{"formula": "MoWC2", "sg": "P3m1", "xc": "r²SCAN", "volume of the conventional unit cell (4 atoms) [Å³]": 50.09}